First-principles data

Mg$_2$ZnO$_3$ (space group Cc, no. 9) by DFT-r2SCAN => electron effective mass for density of states calculations 0.33 mₑ, effective DOS N$_c$ (T = 300 K) 4.8e+18 cm⁻³, energy separation between the two lowest conduction bands 4.69 eV, hole effective mass 3.2 mₑ, hole DOS mass m$_{dh}$ 7.2 mₑ, effective density of states in the valence band at room temperature 4.9e+20 cm⁻³
NaMg2InSe4 (space group I-42m) by r2SCAN+rVV10 => electron effective mass for density of states calculations 0.24 mₑ, effective DOS N$_c$ (T = 300 K) 2.9e+18 cm⁻³, energy separation between the two lowest conduction bands 1.25 eV, hole effective mass 1.8 mₑ, hole DOS mass m$_{dh}$ 5.2 mₑ, effective density of states in the valence band at room temperature 3e+20 cm⁻³
Cs$_2$VBr$_2$Cl$_4$ (space group I4/mmm, no. 139) by r2SCAN+U+rVV10 => electron effective mass for density of states calculations 1.9 mₑ, effective DOS N$_c$ (T = 300 K) 6.8e+19 cm⁻³, ΔE to next CB (same spin) 0.14 eV, separation between the spin-up and spin-down conduction band minima 0.84 eV, hole effective mass 3.5 mₑ, hole DOS mass m$_{dh}$ 2.4 mₑ
krausite (KFe(SO$_4$)$_2$·H$_2$O) by r2SCAN+U => electron effective mass for density of states calculations 36 mₑ, effective DOS N$_c$ (T = 300 K) 5.5e+21 cm⁻³, ΔE to next CB (same spin) 0.01 eV, hole effective mass 23 mₑ, hole DOS mass m$_{dh}$ 13 mₑ, effective density of states in the valence band at room temperature 1.2e+21 cm⁻³
Rb2TiI4Cl2 (space group C2/m) by r2SCAN+rVV10 => electron effective mass for density of states calculations 5.5 mₑ, effective DOS N$_c$ (T = 300 K) 3.2e+20 cm⁻³, energy separation between the two lowest conduction bands 0.15 eV, hole effective mass 1.4 mₑ, hole DOS mass m$_{dh}$ 3.2 mₑ, effective density of states in the valence band at room temperature 1.4e+20 cm⁻³
SrAg$_2$SiF$_8$ (space group P2/m, no. 10) by DFT-r2SCAN => electron effective mass for density of states calculations 0.61 mₑ, effective DOS N$_c$ (T = 300 K) 1.2e+19 cm⁻³, energy separation between the two lowest conduction bands 2.76 eV, hole effective mass 16 mₑ, hole DOS mass m$_{dh}$ 14 mₑ, effective density of states in the valence band at room temperature 1.4e+21 cm⁻³
CsAtO$_3$ (space group R3m, no. 160) by DFT-r2SCAN => electron effective mass for density of states calculations 0.83 mₑ, effective DOS N$_c$ (T = 300 K) 1.9e+19 cm⁻³, energy separation between the two lowest conduction bands 0.00 eV, hole effective mass 0.73 mₑ, hole DOS mass m$_{dh}$ 0.71 mₑ, effective density of states in the valence band at room temperature 1.5e+19 cm⁻³
double perovskite LiSr$_2$ReO$_6$ (space group Fm$\bar{3}$m, no. 225) by DFT-r2SCAN => electron effective mass for density of states calculations 2.6 mₑ, effective DOS N$_c$ (T = 300 K) 1.1e+20 cm⁻³, energy separation between the two lowest conduction bands 0.86 eV, hole effective mass 2.2 mₑ, hole DOS mass m$_{dh}$ 6.2 mₑ, effective density of states in the valence band at room temperature 3.9e+20 cm⁻³
Tl2UO4 (space group I4/mmm) by DFT-r2SCAN => electron effective mass for density of states calculations 20 mₑ, effective DOS N$_c$ (T = 300 K) 2.2e+21 cm⁻³, energy separation between the two lowest conduction bands 0.09 eV, hole effective mass 0.64 mₑ, hole DOS mass m$_{dh}$ 0.85 mₑ, effective density of states in the valence band at room temperature 2e+19 cm⁻³
C$_{14}$H$_{12}$N$_2$O (space group P$\bar{1}$, no. 2) by r2SCAN+rVV10 => electron effective mass for density of states calculations 5.5 mₑ, effective DOS N$_c$ (T = 300 K) 3.2e+20 cm⁻³, energy separation between the two lowest conduction bands 0.08 eV, hole effective mass 10 mₑ, hole DOS mass m$_{dh}$ 8.6 mₑ, effective density of states in the valence band at room temperature 6.3e+20 cm⁻³
Sr$_2$GeSe$_2$S$_2$ (space group P2$_1$/m, no. 11) by r2SCAN+rVV10 => electron effective mass for density of states calculations 1.4 mₑ, effective DOS N$_c$ (T = 300 K) 4.3e+19 cm⁻³, energy separation between the two lowest conduction bands 0.20 eV, hole effective mass 0.69 mₑ, hole DOS mass m$_{dh}$ 0.84 mₑ, effective density of states in the valence band at room temperature 1.9e+19 cm⁻³
Sr$_2$TaN$_3$ (space group Cmc2$_1$, no. 36) by DFT-r2SCAN => electron effective mass for density of states calculations 0.55 mₑ, effective DOS N$_c$ (T = 300 K) 1e+19 cm⁻³, energy separation between the two lowest conduction bands 0.27 eV, hole effective mass 4.2 mₑ, hole DOS mass m$_{dh}$ 4.5 mₑ, effective density of states in the valence band at room temperature 2.4e+20 cm⁻³
La$_2$WN$_4$ (space group Fddd, no. 70) by DFT-r2SCAN => electron effective mass for density of states calculations 0.49 mₑ, effective DOS N$_c$ (T = 300 K) 8.6e+18 cm⁻³, energy separation between the two lowest conduction bands 1.08 eV, hole effective mass 1.6 mₑ, hole DOS mass m$_{dh}$ 2.8 mₑ, effective density of states in the valence band at room temperature 1.2e+20 cm⁻³
VFeBeAl (space group F-43m) by DFT-r2SCAN => electron effective mass for density of states calculations 2.1 mₑ, effective DOS N$_c$ (T = 300 K) 7.8e+19 cm⁻³, energy separation between the two lowest conduction bands 0.37 eV, hole effective mass 0.75 mₑ, hole DOS mass m$_{dh}$ 4.3 mₑ, effective density of states in the valence band at room temperature 2.2e+20 cm⁻³
rubidium potassium zinc hydride RbK3Zn2H8 (space group P-3m1, #164) by DFT-r2SCAN => electron effective mass for density of states calculations 0.97 mₑ, effective DOS N$_c$ (T = 300 K) 2.4e+19 cm⁻³, energy separation between the two lowest conduction bands 1.24 eV, hole effective mass 3.5 mₑ, hole DOS mass m$_{dh}$ 5.6 mₑ, effective density of states in the valence band at room temperature 3.4e+20 cm⁻³
YVRh$_2$Sb$_2$ (space group Pmn2$_1$, no. 31) by DFT-r2SCAN => electron effective mass for density of states calculations 3.1 mₑ, effective DOS N$_c$ (T = 300 K) 1.4e+20 cm⁻³, energy separation between the two lowest conduction bands 0.00 eV, hole effective mass 1.1 mₑ, hole DOS mass m$_{dh}$ 2.0 mₑ, effective density of states in the valence band at room temperature 6.8e+19 cm⁻³
C$_8$H$_{12}$FNO$_4$S (space group P$\bar{1}$, no. 2) by r2SCAN+rVV10 => electron effective mass for density of states calculations 9.5 mₑ, effective DOS N$_c$ (T = 300 K) 7.3e+20 cm⁻³, energy separation between the two lowest conduction bands 0.12 eV, hole effective mass 7.5 mₑ, hole DOS mass m$_{dh}$ 7.5 mₑ, effective density of states in the valence band at room temperature 5.2e+20 cm⁻³
(NH$_4$)$_2$VO(P$_2$O$_7$) (space group P4bm, no. 100) by r2SCAN+U+rVV10 => electron effective mass for density of states calculations 29 mₑ, effective DOS N$_c$ (T = 300 K) 3.9e+21 cm⁻³, ΔE to next CB (same spin) 0.00 eV, hole effective mass 6.0 mₑ, hole DOS mass m$_{dh}$ 8.2 mₑ, effective density of states in the valence band at room temperature 5.9e+20 cm⁻³
AgNiP$_4$O$_{12}$ (space group C2/c, no. 15) by r2SCAN+U => electron effective mass for density of states calculations 18 mₑ, effective DOS N$_c$ (T = 300 K) 1.9e+21 cm⁻³, ΔE to next CB (same spin) 0.00 eV, hole effective mass 9.5 mₑ, hole DOS mass m$_{dh}$ 5.8 mₑ, effective density of states in the valence band at room temperature 3.5e+20 cm⁻³
C$_{11}$H$_8$FNO (space group P$\bar{1}$, no. 2) by r2SCAN+rVV10 => electron effective mass for density of states calculations 12 mₑ, effective DOS N$_c$ (T = 300 K) 1e+21 cm⁻³, energy separation between the two lowest conduction bands 0.00 eV, hole effective mass 3.9 mₑ, hole DOS mass m$_{dh}$ 5.3 mₑ, effective density of states in the valence band at room temperature 3.1e+20 cm⁻³
AcRhH$_6$ (space group R$\bar{3}$m, no. 166) by DFT-r2SCAN => electron effective mass for density of states calculations 1.9 mₑ, effective DOS N$_c$ (T = 300 K) 6.4e+19 cm⁻³, energy separation between the two lowest conduction bands 3.02 eV, hole effective mass 0.69 mₑ, hole DOS mass m$_{dh}$ 1.2 mₑ, effective density of states in the valence band at room temperature 3.4e+19 cm⁻³
K$_3$Gd(PO$_4$)$_2$ (space group P2$_1$/m, no. 11) by DFT-r2SCAN => electron effective mass for density of states calculations 33 mₑ, effective DOS N$_c$ (T = 300 K) 4.7e+21 cm⁻³, ΔE to next CB (same spin) 0.00 eV, separation between the spin-up and spin-down conduction band minima 1.18 eV, hole effective mass 11 mₑ, hole DOS mass m$_{dh}$ 14 mₑ
Ga$_2$AlCrSe$_6$ (space group C2/c, no. 15) by DFT-r2SCAN => electron effective mass for density of states calculations 2.2 mₑ, effective DOS N$_c$ (T = 300 K) 8.5e+19 cm⁻³, ΔE to next CB (same spin) 0.10 eV, hole effective mass 0.85 mₑ, hole DOS mass m$_{dh}$ 2.3 mₑ, effective density of states in the valence band at room temperature 8.8e+19 cm⁻³
C$_{15}$H$_{10}$ClFO$_3$S (space group P$\bar{1}$, no. 2) by r2SCAN+rVV10 => electron effective mass for density of states calculations 6.8 mₑ, effective DOS N$_c$ (T = 300 K) 4.4e+20 cm⁻³, energy separation between the two lowest conduction bands 0.03 eV, hole effective mass 5.3 mₑ, hole DOS mass m$_{dh}$ 6.9 mₑ, effective density of states in the valence band at room temperature 4.5e+20 cm⁻³